[r2SCAN+U+rVV10] monoclinic Ag2CuCl6 (No. 14): magnetic moment per atom = 0.11 μB/atom
[r2SCAN+U] monoclinic AlWO4 (No. 14): magnetic moment per atom = 0.00 μB/atom
[r²SCAN] Y3Zr2N4 (P-3m1): magnetic moment per atom = 0.00 μB/atom
[r2SCAN+U+rVV10] monoclinic Tl2BaMoCl8 (No. 10): magnetic moment per atom = 0.00 μB/atom
[optB86b-vdW] orthorhombic CoPt2 (No. 71): magnetic moment per atom = 0.86 μB/atom
[r2SCAN+rVV10] InSnNb2S4 (P-3m1): magnetic moment per atom = 0.00 μB/atom
[r2SCAN+U] monoclinic Ra4Ag2O7 (No. 14): magnetic moment per atom = 0.00 μB/atom
[r²SCAN] tetragonal Ta7Ru16Al9 (No. 123): magnetic moment per atom = 0.00 μB/atom
[r²SCAN] orthorhombic Sc6Co2Cu (No. 71): magnetic moment per atom = 0.00 μB/atom
[r²SCAN] monoclinic CuMnGaS3 (No. 8): magnetic moment per atom = 0.00 μB/atom
[r²SCAN] tetragonal MnFe (No. 123): magnetic moment per atom = 1.25 μB/atom
[r²SCAN] orthorhombic Zn2HfO4 (No. 31): magnetic moment per atom = 0.00 μB/atom